[r²SCAN+rVV10] ThSe (100)/ScAlO₃ (100) interface (remark: this method failed a lab check: work of separation): work of separation = 1.18 J/m²
[r²SCAN+rVV10] Sb(0001) on TaN-ended TaN(0001) (ε-TaN structure): work of separation = 0.67 J/m², work of adhesion (at most twice the metal's surface energy) = 0.60 J/m², contact angle = 0 degrees, spacing = 2.77 Å
[r²SCAN+rVV10] hexagonal MoTe₂ (0001)/Cu₂O (111) interface: work of separation = 0.66 J/m², shortest distance across = 2.62 Å, interface dipole = -0.66 eV
[r²SCAN+rVV10] LaRh₂ (111)/Li₂O (111) interface (remark: this method failed a lab check: work of separation): work of separation = 1.13 J/m²